Sr2NiRhO6 (strontium nickel rhodium oxide) (Fm-3m) by r2SCAN+U => normalized volume derivative of the magnetic moment, (V/M)(dM/dV) 0.09, bulk modulus B 150 GPa
Cr5Al8 intermetallic (R3m) by r2SCAN => mean Bader effective charge Q_B of Cr -0.27 e, mean Bader effective charge Q_B of Al 0.17 e